hybrid DFT (HSE06) gives InZrSi2 (space group No. 123) (on the lattice of ZrInAl2) (remark: doubtful) an average electron speed at the Fermi level of 6.076 10⁵ m/s.
r²SCAN+rVV10 predicts that non-crystalline silicon calcium oxynitride (Ca/(Si+Ca) = 0.49, N/(N+O) = 0.39) (remark: a learned potential made the glass) has a density (d) of 2.954 g/cc, a Young's modulus of 108.270 GPa, a mean coordination of the cations of 5.019, an average bond distance of 2.125 Å and a per-atom formation energy of -2.458 eV atom⁻¹.
DFT (r2SCAN) predicts that ScFeAl (space group Amm2) has a theoretical density of 4.36 g/cc, an energy relative to competing phases of 1 meV/atom, a cohesive energy per atom of 4.46 eV atom⁻¹ and a density of states at the Fermi level of 0.40 per eV per atom.
DFT (r2SCAN) gives Pt4B (space group No. 166) a η_Q(B) of 0.00.
DFT (r2SCAN) gives BiTeO4 (space group No. 9) a centre of the most intense infrared absorption band of 326 cm^-1, an intensity of the strongest IR band of 594 km/mol, an infrared intensity sum of 6349 km/mol and a highest polar longitudinal optical phonon frequency of 749 cm^-1.
DFT (r2SCAN) gives Al2ZrSi (space group No. 139) a density of states N(E) averaged over approximately E_F ± 0.2 eV of 0.392 states/eV per atom, an average electron speed at the Fermi level of 5.525 10⁵ m/s, a VRH shear modulus G of 82.93 GPa, a Hill-averaged Young's modulus of 201.5 GPa, a stiffness matrix element C11 of 220.4 GPa and a stiffness matrix element C12 of 116.8 GPa.
r²SCAN+rVV10 predicts that HfGeCl6 (space group P-31c) has a minimum Hf–Cl interatomic distance of 2.46 Å and a minimum Ge–Cl interatomic distance of 2.64 Å.
PET-OMat-S (machine-learned potential) gives BiTlMgCl6 (space group No. 149) (+2.4% biaxial strain in the (11-20) plane) an average volume per atom of 33.3 A^3/atom.
r²SCAN+rVV10 gives Te2S3 (space group C2) a net magnetization of 0.00 μB/atom.
r²SCAN+U gives Ca2Mn2Si4O11(OH)4·2H2O (space group No. 5) a Mn magnetic moment of 3.37 Bohr magnetons.
DFT (r2SCAN) gives BiAu8Ag2 (space group No. 12) a n(Bi 6p) per atom summed over filled states of 3.4 and a mean energy of the filled bismuth 6p states measured from the Fermi level of -3.67 eV.
hybrid DFT (HSE06) gives K2TeSe4 (space group C2/m) a calculated energy gap of 1.47 eV.